When Na4Ag2MnCl8 (space group No. 139) is calculated with r2SCAN+rVV10, the conventional cell volume is 669.0 Å³ and the number of atoms in the cell is 30.

When Pb3ZnSTeSe2 (space group Amm2) is calculated with HSE06, the volume of the unit cell (16 atoms) is 483.8 Å³ and the volume per atom is 30.24 Å³.

We ran PBEsol on Fe2Co3Ge (space group No. 164) and found that its unit cell volume (Z = 1) is 67.02 Å³.

We ran r²SCAN on Zr6C (space group No. 162) and found that its unit-cell volume is 148.9 Å³ and its number of atoms in the cell is 7.